Computed values

Crystal & Symmetry & Theory & Unit cell volume (Z = 4) [Å³] \\
\hline
Ba$_{6}$Mg$_{23}$In & Fm$\bar{3}$m & r2SCAN & 3637 \\